- BaAuTeCl (P4/nmm): r2SCAN+rVV10 magnetization M 0.00 μB/atom